First-principles data

MgCrSn4 (space group I4/mcm) was studied in r²SCAN, where its electrons per atom (filled shells, Cr 3d) equals 5.1, its band centre from the Fermi level (filled shells, Cr 3d) equals -2.07 eV, its electrons per atom (filled shells, Sn 5s) equals 1.6, its band centre from the Fermi level (filled shells, Sn 5s) equals -7.03 eV, its electrons per atom (filled shells, Sn 5p) equals 2.7 and its band centre from the Fermi level (filled shells, Sn 5p) equals -3.05 eV.
rhombohedral Ba8Pt3Cu (space group R-3m) was studied in r2SCAN+rVV10 (remark: metallic, and in good metals electrons carry most of the heat), where its bulk over shear modulus equals 2.36, its longitudinal sound speed equals 2.06 km/s, its transverse sound speed equals 1.07 km/s, its mean sound speed equals 1.20 km/s, its Debye temperature equals 100 K and its minimum lattice thermal conductivity equals 0.18 W/(m K).
orthorhombic HoOsB4 (space group Pbam) was studied in r²SCAN, where its elastic constant (C11) equals 527 GPa, its elastic constant (C12) equals 115 GPa, its elastic constant (C13) equals 120 GPa, its elastic constant (C22) equals 525 GPa, its elastic constant (C23) equals 121 GPa and its elastic constant (C33) equals 480 GPa.
RbLiSnCl6 (space group P312) (+1.6% biaxial strain in the (0001) plane) was studied in r²SCAN, where its energy relative to the unstrained cell equals 1.331 meV/atom and its mean in-plane stress, positive in tension equals 0.429 GPa.
Holes in orthorhombic Sr2ScAlSe5 (space group Cmc2_1) was studied in r2SCAN with spin–orbit coupling, where its Seebeck coefficient at 300 K (doping 1e+18 per cm³) equals 489 μV/K, its Seebeck coefficient at 300 K (doping 1e+19 per cm³) equals 297 μV/K, its Seebeck coefficient at 300 K (doping 1e+20 per cm³) equals 139 μV/K and its Seebeck coefficient at 300 K (doping 1e+21 per cm³) equals 37 μV/K.
HfAgZn2 (space group Fm-3m) was studied in r2SCAN+SOC, where its formation energy equals -0.07 eV/atom.
Within r2SCAN+rVV10, a Pm-3m ScRh3(100)/P2_1/c NdS2(100) junction is found to have a shortest distance across of 2.38 Å and an interface dipole of 0.192 eV.
Within r2SCAN with HSE06 band edges, the point defect Cl_O in rhombohedral Y3ScO6 (space group R-3) (18f site at (0.03, 0.21, 0.4)) is found to have a transition level above valence band (+1/0) of 5.02 eV and a transition level below conduction band (+1/0) of 1.20 eV.
orthorhombic silver gallium sulfide (space group Pna2_1) was studied in r²SCAN, where its highest phonon frequency equals 392 cm-1, its highest longitudinal phonon frequency at gamma equals 392 cm-1, its mean phonon frequency equals 194 cm-1, its Debye temperature of the mean phonon frequency equals 372 K, its widest phonon gap equals 42 cm-1 and its zero point energy equals 36.1 meV/atom. Experiment gives AgGaS2 (I-42d) a Debye temperature of 255 K (T -> 0 K).
Within r²SCAN, monoclinic Ag2BiScS4 (space group P2/m) (remark: without LO-TO splitting) is found to have a highest zone-center phonon frequency of 275 cm-1.
cubic C4H12Br4FeP (space group F-43m) (pressurized to 1 GPa) was studied in r2SCAN+D3(BJ), where its net magnetic moment equals 0.23 μB/atom.
Within rMS-RPBEl, Cd substituting for W in 2H-WS2 (space group P63/mmc) (1 in 8) (remark: doubtful: the moment doesn't fit the electron count, so bands are partly filled on this k-mesh) is found to have a calculated gap between filled and empty levels of 0.000 eV.